Calculated properties

BiInS2Se (space group Pnma)
functional: HSE
heat of formation: -0.51 eV/atom

C2LiO2 (space group C2/m)
functional: r²SCAN
heat of formation: -1.12 eV/atom